Simulation summary

| formula | symmetry | method | result |
|---|---|---|---|
| TiSiO4 | #65 | r2SCAN meta-GGA | unit cell volume (12 atoms) 109.4 Å³ |
| VIrAs | Pnma | r2SCAN meta-GGA | cell volume 179.3 Å³; number of atoms in the cell 12 |
| La4CoBi2 | #139 | HSE12 | unit cell volume 446.0 Å³; number of atoms in the cell 14 |
| Y4Al3N7 | #160 | PET-OMat-S (machine-learned potential) | unit cell volume (hexagonal axes) 504.6 Å³; number of formula units Z 3 |
| Tl2RuF6 | C2/m | r2SCAN meta-GGA | volume of the conventional unit cell (Z = 2) 293.0 Å³ |
| Ni3Cu2Ga5 | #123 | r2SCAN meta-GGA | volume of the conventional unit cell 124.0 Å³; number of formula units Z 1; volume per atom 12.40 Å³ |
| Sc2In3GaN6 | #12 | DFT (PBEsol) | volume of the conventional unit cell 278.2 Å³; number of atoms in the cell 24; volume per atom 11.59 Å³ |
| Ag3Zn2Al | #11 | r2SCAN meta-GGA | unit cell volume 189.4 Å³; number of atoms in the cell 12 |
| PtPd2 | #139 | EAM (force field) | conventional cell volume 88.10 Å³; number of formula units Z 2 |
| Ag4CuAuBi2Te8 | #119 | DFT (PBEsol) | volume of the unit cell (32 atoms) 866.7 Å³ |
| Mn2SiB2 | #65 | r2SCAN meta-GGA | conventional cell volume 90.90 Å³; number of atoms in the cell 10 |
| Ti8AgPdZn2 | #139 | PET-OMAD-S (machine-learned potential) | unit-cell volume (Z = 2) 381.0 Å³ |